Simulation summary

TlCaHfF7 (Cmcm) was studied in DFT (r2SCAN), where its unit cell volume (40 atoms) equals 649.2 Å³ and its volume per atom equals 16.23 Å³.

HfRuCoAl (F-43m) was studied in DFT (r2SCAN), where its unit cell volume (Z = 4) equals 228.4 Å³.

Within SCAN+rVV10, chromium tetraphosphide (Immm) (remark: doubtful) is found to have a unit cell volume (Z = 2) of 187.7 Å³.

chromium nitride (I4/mmm) was studied in DFT-PBEsol, where its unit cell volume equals 33.76 Å³ and its number of atoms in the cell equals 4.

cubic titanium disulfide was studied in GFN1-xTB (tight binding), where its unit cell volume equals 901.0 Å³, its number of atoms in the cell equals 48 and its volume per atom equals 18.77 Å³.

Within rev-vdW-DF2, Ti3HCl5 (Cm) is found to have a unit cell volume of 324.9 Å³, a number of formula units Z of 2 and a volume per atom of 18.05 Å³.

Within DFT-PBEsol, Hf5Cr (Cmmm) is found to have a unit cell volume (Z = 2) of 236.8 Å³.

antifluorite Mg2Ge (Fm-3m) was studied in DFT (r2SCAN), where its unit cell volume equals 258.1 Å³, its number of atoms in the cell equals 12 and its volume per atom equals 21.51 Å³.

Within PET-OMat-S (machine-learned potential), Sc2NbVAl4Sb4 (C222) is found to have a unit cell volume of 473.8 Å³ and a number of formula units Z of 2.

Ba2LaAg2 (Pmma) was studied in DFT (r2SCAN), where its unit cell volume equals 2936 Å³ and its number of atoms in the cell equals 80.

CaMg14Zr (P-6m2) was studied in PET-OMAD-S (machine-learned potential), where its unit cell volume (Z = 1) equals 371.3 Å³.

K3Sr3GaSb4 (P63mc) was studied in r2SCAN+rVV10, where its unit cell volume equals 794.0 Å³ and its number of atoms in the cell equals 22.

wolframite-type magnesium tungstate was studied in DFT (r2SCAN), where its unit cell volume equals 130.8 Å³, its number of formula units Z equals 2 and its volume per atom equals 10.90 Å³.

Y3Ge5 (Fdd2) was studied in DFT (r2SCAN), where its unit cell volume (64 atoms) equals 1376 Å³.

PrPd2In (P63/mmc) was studied in DFT (r2SCAN), where its unit cell volume equals 172.6 Å³, its number of atoms in the cell equals 8 and its volume per atom equals 21.57 Å³.

Within DFT (r2SCAN), CsBe4Bi3 (P4/mmm) is found to have a unit cell volume of 201.3 Å³, a number of formula units Z of 1 and a volume per atom of 25.16 Å³.